Crystal & Symmetry & Theory & Remark & Result \\
\hline
B1 O4 Sm1 Sr1 & R32 & DFT (PBEsol) & - & conventional cell volume (hexagonal axes) 863.7 Å³; number of atoms in the cell 63 \\
Al2 Cu4 Ti1 Zn1 & P4/mmm & DFT (PBEsol) & - & unit cell volume 104.1 Å³; number of atoms in the cell 8 \\
Fe1 La1 O3 & P4/mbm & TM & doubtful & cell volume V 113.8 Å³; number of atoms in the cell 10 \\
Cs1 Mg1 Si1 Te3 & P21/c & r2SCAN+rVV10 & - & unit cell volume 888.7 Å³; number of atoms in the cell 24 \\
Ac2 P1 Sb1 & P63/mmc & r2SCAN+rVV10 & - & cell volume V 281.9 Å³; number of formula units Z 2 \\
Ga2 Mn1 & Cmmm & r2SCAN+rVV10 & - & unit-cell volume (12 atoms) 177.6 Å³ \\
RhNiAl2 & Fm-3m & DFT-LDA & - & cell volume (Z = 4) 196.7 Å³; volume per atom 12.29 Å³ \\
Mg2ZrSnO6 & Fm-3m & DFT (r2SCAN) & - & unit cell volume (Z = 4) 524.7 Å³ \\